Computed values

| Compound | Theory | Remark | Work of separation [J/m²] |
|---|---|---|---|
| Zr<sub>3</sub>AlN (001)/AlN (10-10) interface | r2SCAN+rVV10 | this method failed a lab check: work of separation | 2.33 |